Simulation summary

GGA-PBEsol run on cubic KCdF3 in Pm-3m finished: electron effective mass m* = 0.45 m_0
r²SCAN+U run on CrCo₃La₄O₁₂ in P-1 finished: electron effective mass m* = 1.10 m_0